Computed values

## RbLuSe2(0001) on a BaSnO3(100) substrate
r2SCAN+rVV10 results
W_sep: 0.718 J/m2
smallest cross-interface atomic separation: 2.90 Å
potential step due to the interface dipole: -2.98 eV

## tetragonal HfO2(100) on an In2O3(110) substrate
r2SCAN+rVV10 results
W_sep: 3.02 J/m2
smallest cross-interface atomic separation: 2.07 Å
potential step due to the interface dipole: -0.0680 eV

## SrHCl(001) on a Si3Ge(210) [diamond structure (310)] substrate
r2SCAN+rVV10 results
W_sep: 0.18 J/m2
smallest cross-interface atomic separation: 2.91 Å
potential step due to the interface dipole: -0.28 eV

## Pbam PbZrO3(001) on R-3m LaCuO2(01-12)
r2SCAN+rVV10 results
W_sep: 1.29 J/m2
smallest cross-interface atomic separation: 2.16 Å
potential step due to the interface dipole: 0.60 eV

## WC(10-11) on a MgO2H2(0001) substrate
r2SCAN+rVV10 results
remark: this method failed a lab check: work of separation
W_sep: 0.782 J/m2

## RbCl(110) on an Ag3PS4(100) substrate, fit 3
r2SCAN+rVV10 results
W_sep: 0.381 J/m2
smallest cross-interface atomic separation: 2.48 Å
potential step due to the interface dipole: -1.52 eV

## VTc(111) on a CuMnAs(100) substrate
r2SCAN+rVV10 results
W_sep: 3.48 J/m2
smallest cross-interface atomic separation: 2.45 Å
contact potential Vc: -0.12 eV

## DyNiSb(110) on a Si(110) substrate
r2SCAN+rVV10 results
W_sep: 2.24 J/m2
smallest cross-interface atomic separation: 2.28 Å
potential step due to the interface dipole: -1.39 eV

## SrCN2(01-12) on an ilmenite-type CaSnO3(10-14) substrate
r2SCAN+rVV10 results
W_sep: 1.16 J/m2
smallest cross-interface atomic separation: 2.31 Å
potential step due to the interface dipole: -1.22 eV

## PtCoO2(0001) on a CaF2(111) substrate
r2SCAN+rVV10 results
remark: this method failed a lab check: work of separation
W_sep: 1.14 J/m2

## BaAgP(10-10) on a PbSe(100) substrate
r2SCAN+rVV10 results
W_sep: 0.70 J/m2
smallest cross-interface atomic separation: 2.58 Å

## Si(100) on a LiB3O5(210) substrate, fit 2
r2SCAN+rVV10 results
W_sep: 0.935 J/m2
smallest cross-interface atomic separation: 1.76 Å
potential step due to the interface dipole: 0.441 eV

## Cmc21 WP2(010) on Pnna BiTaO4(110)
r2SCAN+rVV10 results
remark: this method failed a lab check: work of separation
W_sep: 1.25 J/m2

## cubic ZrO2(111) on a PbSe(100) substrate
r2SCAN+rVV10 results
W_sep: 0.469 J/m2
smallest cross-interface atomic separation: 2.60 Å
potential step due to the interface dipole: 0.311 eV

## NiB(110) on a Ta2N(10-10) substrate, fit 2
r2SCAN+rVV10 results
W_sep: 3.76 J/m2
smallest cross-interface atomic separation: 1.92 Å
contact potential Vc: 0.626 eV

## YN(100) on a GaAs(100) substrate
r2SCAN+rVV10 results
W_sep: 1.18 J/m2
smallest cross-interface atomic separation: 1.95 Å
potential step due to the interface dipole: -1.81 eV

## Ru(0001) on Sc2Si2O7(111) (thortveitite structure)
r2SCAN+rVV10 results
remark: this method failed a lab check: a work of adhesion's change between two substrates
W_sep: 1.03 J/m2
metal–substrate work of adhesion Wa (not exceeding 2σ_metal): 1.03 J/m2
contact angle (CA): 133 deg

## Pb(111) on Mo2N(001) (anti-anatase structure)
r2SCAN+rVV10 results
W_sep: 1.70 J/m2
metal–substrate work of adhesion Wa (not exceeding 2σ_metal): 0.93 J/m2
contact angle (CA): 0 deg
interface distance d_int: 2.40 Å

## ScAl3N4(010) [wurtzite (11-20)] on a Ta3N5(110) substrate
r2SCAN+rVV10 results
W_sep: 2.01 J/m2
smallest cross-interface atomic separation: 1.98 Å
potential step due to the interface dipole: -0.61 eV

## Ti2GaN(0001) on a CsCl(110) substrate
r2SCAN+rVV10 results
remark: this method failed a lab check: work of separation
W_sep: 0.64 J/m2

## P21/m Ta2Se3(10-1) on Fm-3m CaO(100)
r2SCAN+rVV10 results
remark: this method failed a lab check: work of separation
W_sep: 0.504 J/m2

## F-43m ZnSe(111)A on R-3m Bi2Se3(0001)
r2SCAN+rVV10 results
W_sep: 0.382 J/m2
smallest cross-interface atomic separation: 2.79 Å
potential step due to the interface dipole: 0.370 eV

## W5Si3(110) on an AlAs(110) substrate
r2SCAN+rVV10 results
remark: this method failed a lab check: work of separation
W_sep: 2.25 J/m2

## Li2O(111) on a SnO2(101) substrate
r2SCAN+rVV10 results
W_sep: 1.47 J/m2
smallest cross-interface atomic separation: 1.90 Å
potential step due to the interface dipole: -1.93 eV